Simulation summary

formula  space group  functional  bulk modulus [GPa]
Ir12RhMn3  P4/mmm, no. 123  r²SCAN  301
Ir3Ti5  P4/mmm, no. 123  r²SCAN  201
ReInSr2N4  P-1, no. 2  r²SCAN  61
C12H10N2O5Pb  Cc  r2SCAN+rVV10  20